Zn2MnSc8 (space group C2/m)
functional: r2SCAN
d ln μ/d ln V of the magnetic moment μ: 1.03
bulk modulus of elasticity: 62.1 GPa

CrNi7 (space group P4/mmm)
functional: r2SCAN
d ln μ/d ln V of the magnetic moment μ: 1.94

Al2PtIrCo2Mn2 (space group P-4m2)
functional: r2SCAN
d ln μ/d ln V of the magnetic moment μ: 0.60
bulk modulus of elasticity: 191 GPa

WNb2Te4Se2 (space group R3m)
functional: r²SCAN+rVV10
d ln μ/d ln V of the magnetic moment μ: 1.15
bulk modulus of elasticity: 33.0 GPa

Ga4Sc3 (space group Immm)
functional: r2SCAN
d ln μ/d ln V of the magnetic moment μ: -0.84
bulk modulus of elasticity: 79.4 GPa

GeVO2 (space group C2/m)
functional: r²SCAN+U
d ln μ/d ln V of the magnetic moment μ: 0.30
bulk modulus of elasticity: 128 GPa

RuPtBaO6 (space group P312)
functional: r2SCAN
d ln μ/d ln V of the magnetic moment μ: 0.14
bulk modulus of elasticity: 89.2 GPa

Hg2Ho (space group P6/mmm)
functional: r2SCAN
remark: 4f moments left out
d ln μ/d ln V of the magnetic moment μ: -0.90
bulk modulus of elasticity: 73.4 GPa

ScAu2NiO6 (space group C2/c)
functional: r²SCAN+U
d ln μ/d ln V of the magnetic moment μ: 0.88
bulk modulus of elasticity: 122 GPa

La12Fe6Bi (space group Im-3)
functional: r2SCAN
d ln μ/d ln V of the magnetic moment μ: 0.92
bulk modulus of elasticity: 35.3 GPa

In2Rh3Mn (space group P-3m1)
functional: r2SCAN
d ln μ/d ln V of the magnetic moment μ: 0.21
bulk modulus of elasticity: 173 GPa

Mn3O2F4 (space group P21/c)
functional: r²SCAN+U
d ln μ/d ln V of the magnetic moment μ: 0.11